{"formula": "Ba₃Pd₄Sn₂", "sg": "C2/m", "xc": "DFT (r2SCAN)", "unscreened plasma energy of the conduction electrons [eV]": 3.33, "lowest bare plasma energy over all polarisations [eV]": 1.22, "lowest plasmon energy ħω_pl [eV]": 9.50, "opaque-surface solar absorptance α_sol [%]": 46, "fraction of daylight transmitted by a 10-nm-thick film [%]": 37, "energy width ΔE of the hyperbolic window [eV]": 0.45}
{"formula": "AgCuZn₃", "sg": "Pnma", "xc": "DFT (r2SCAN)", "imaginary part of the interband dielectric function at 0.5 eV": 32, "imaginary part of the interband dielectric function at 0.75 eV": 9.8, "imaginary part of the interband dielectric function at 1 eV": 5.6, "imaginary part of the interband dielectric function at 1.25 eV": 15, "imaginary part of the interband dielectric function at 1.5 eV": 29, "imaginary part of the interband dielectric function at 2 eV": 20}